Simulation summary

Formula, Space group, Theory, Largest atomic magnetic moment [μB], Magnetic polarization J [T], Energetic preference for ferromagnetism over the lowest-lying alternative ordering [meV per magnetic atom]
PdSnF6, I4/m, DFT (r2SCAN), 1.46, 0.00, -22
KFeF5, P4/mmm, r2SCAN+U, 3.26, 0.00, -100.8